1. CdIn7 in Fm-3m, no. 225: r2SCAN E_f 0.01 eV per atom
2. Ti3AlN (100) in Pm-3m, no. 221, top layer Ti2N, then TiAl: r2SCAN work function φ 3.69 eV
3. YRhIn2 in Cmcm, no. 63, +0.8% biaxial strain in the (100) plane: PBEsol (remark: without LO-TO splitting) maximum zone-center phonon frequency (no LO-TO splitting) 183 1/cm
4. Hf2TeOH2Br2 in Pm, no. 6: SevenNet-l3i5+D3(BJ) (machine-learned potential) lowest Γ-point phonon frequency excluding acoustic modes (imaginary reported as negative) 71.52 1/cm